formula	symmetry	theory	remark	result
SrAgP	P6_3/mmc	DFT (PBEsol)	-	volume of the unit cell 135.0 Å³; number of atoms in the cell 6
Bi2O2S	Pnnm	OFR2	-	volume of the unit cell 175.8 Å³; number of atoms in the cell 10
NbRh2Zn	Pmmn	DFT (r2SCAN)	-	volume of the unit cell (Z = 2) 116.5 Å³
Rb2TlPt3Ir3B7N7Te12	P3	r2SCAN+rVV10	-	volume of the unit cell 726.9 Å³; number of formula units Z 1; volume per atom 20.77 Å³
In3SbTe6	Pm	DFT (LDA)	-	volume of the unit cell 299.7 Å³; number of formula units Z 1
Ca3ZrSi2O9	P21/c	HSE06+D3	-	volume of the unit cell (Z = 4) 763.2 Å³; volume per atom 12.72 Å³
MgZnSe2	P3m1	PET-OMAD-S (machine-learned potential)	-	volume of the unit cell 96.98 Å³; number of formula units Z 1
YNiC2	Amm2	PET-OMAD-S (machine-learned potential)	-	volume of the unit cell (Z = 2) 94.84 Å³; volume per atom 11.85 Å³
Y2Cr12Sb7	P3	DFT (PBE)	-	volume of the unit cell (Z = 1) 400.5 Å³
NbWS3Se	P3m1	r2SCAN+D3(BJ)	-	volume of the unit cell 231.6 Å³; number of atoms in the cell 12
BiCu2O4	I-4	r2SCAN+U	-	volume of the unit cell (Z = 4) 315.0 Å³
BaNiGa2	R-3m	DFT (PBEsol)	-	volume of the unit cell (hexagonal axes, Z = 3) 263.2 Å³
NbV2MoS6	R3	DFT (PBEsol)	-	volume of the unit cell (hexagonal axes, 30 atoms) 482.2 Å³
TbPdGa	Pnma	DFT (r2SCAN)	-	volume of the unit cell (12 atoms) 235.1 Å³; volume per atom 19.59 Å³
Li3SnC2	Imm2	DFT (PBE)	-	volume of the unit cell 417.4 Å³; number of formula units Z 4
BaYPdSe3	Pnma	r2SCAN+rVV10	-	volume of the unit cell (Z = 4) 640.6 Å³
Ba3Ca2As4	C2/m	DFT (PBEsol)	-	volume of the unit cell (Z = 2) 564.3 Å³
MnN	Fm-3m	DFT (PBEsol)	not the ground state	volume of the unit cell 66.38 Å³; number of formula units Z 4
ZrNbTa2Si4	Pmmm	DFT (PBEsol)	-	volume of the unit cell (Z = 1) 127.3 Å³
PtPd2	P-3m1	hybrid DFT (HSE06)	-	volume of the unit cell (Z = 1) 44.76 Å³; volume per atom 14.92 Å³
Pb2TeSeO6	Pm	SevenNet-l3i5 (machine-learned potential)	-	volume of the unit cell (Z = 1) 176.5 Å³
Rb2FeCl4	I4/mmm	r2SCAN+U	-	volume of the unit cell 405.6 Å³; number of atoms in the cell 14
Ag2HgBi	F-43m	PET-MAD-S 1.6 (machine-learned potential)	-	volume of the unit cell (Z = 4) 363.5 Å³
Mg2Hg2Se3Te	P3m1	hybrid DFT (HSE06)	-	volume of the unit cell 236.7 Å³; number of formula units Z 1; volume per atom 29.59 Å³
TiCo7	Fm-3m	DFT (r2SCAN)	doubtful	volume of the unit cell 362.7 Å³; number of atoms in the cell 32
InP	P4/mmm	PBEsol+D3(BJ)	-	volume of the unit cell (2 atoms) 40.15 Å³
KEuZnTe3	Cmcm	r2SCAN+rVV10	-	volume of the unit cell (Z = 4) 804.2 Å³; volume per atom 33.51 Å³
InBN2	P-6m2	DFT (LDA)	-	volume of the unit cell (Z = 1) 45.01 Å³
Na4SnO3	Cc	r2SCAN+rVV10	-	volume of the unit cell 520.6 Å³; number of atoms in the cell 32
ZrNb4	C2/m	MACE-MPA-0 (machine-learned potential)	doubtful: it relaxed to a cell whose proportions differ from the given one's by over 8%	volume of the unit cell (Z = 2) 191.6 Å³; volume per atom 19.16 Å³
CaRhGa2	Cmcm	DFT (r2SCAN)	-	volume of the unit cell (16 atoms) 303.8 Å³
LuRh2PtB	P4/mmm	rev-vdW-DF2	-	volume of the unit cell (5 atoms) 73.23 Å³